Q: What does r2SCAN+rVV10 give for La3IrAs [Cmcm]?
A: The total spin moment M_spin with spin–orbit coupling (SOC) is 0.38 μB per formula unit.

Q: What does DFT (r2SCAN) give for SnNb3(PO4)6 [R3, #146]?
A: The total spin moment M_spin with spin–orbit coupling (SOC) is 0.99 μB per formula unit.